Calculations on Cu4Ag2Al9 in P-1 with EAM (force field) yield a unit cell volume (15 atoms) of 233.2 Å³.